DFT results

MoPbO$_{2}$ in #12; LDA+U; net magnetic moment: 0.00 μB per formula unit
Cr$_{3}$W$_{3}$Pt$_{2}$ in #155; DFT-HSE06 (remark: another spin order may be lower); net magnetic moment: 6.04 μB per formula unit
YbHf$_{2}$Ta$_{3}$Ge$_{3}$ in #129; DFT-r2SCAN; total magnetic moment per formula unit: 0.00 μB
SrTi$_{2}$HfO$_{6}$ in #155; DFT (LDA); net magnetic moment: 0.42 μB per formula unit